| crystal | symmetry | functional | remark | result |
|---|---|---|---|---|
| Pt2RhO6 | C2/m | r²SCAN+rVV10 | - | largest sphere-integrated spin magnetisation 0.32 μB |
| Ca₂Hg₅In | Pmmn | r²SCAN | - | total magnetic moment per atom 0.00 μB/atom |
| RaVS₃ | Cmc2₁ | r²SCAN | - | average net Bader charge per Ra atom 1.59 e; average net Bader charge per V atom 1.57 e; average net Bader charge per S atom -1.05 e |
| RbKNaTiOF5 | Imm2 | GGA-PBEsol | - | bulk modulus 44 GPa |
| EuFe4Al8 | I4/mmm | r²SCAN | - | mean interband ε″ (800–2500 nm) 35 |
| SrAgBi | P6₃/mmc | r²SCAN+SOC | The undoped crystal's own electrons and holes change the coefficient by 10 μV/K or more up to 10¹⁹ per cm³ at 300 K, up to 10²⁰ at 600 K and up to 10²⁰ at 900 K, and the second set's often at heavier doping and lower temperature too. Those values, of which some even have their sign reversed, hang on the overlap, and on giving electrons and holes the same relaxation time. r2SCAN can close a real gap | electrical conductivity per relaxation time σ/τ of the undoped material at room temperature 5.6 ×10¹⁸ per Ω m s; electrical conductivity per relaxation time σ/τ of the undoped material at 600 K 9.9 ×10¹⁸ per Ω m s; electrical conductivity per relaxation time σ/τ of the undoped material at 900 K 15 ×10¹⁸ per Ω m s |
| Na4CdP2 | R-3m | HSE | - | formation enthalpy -0.40 eV per atom |
| MgSO4·5H2O | P-1 | HSE | - | theoretical energy gap 7.42 eV |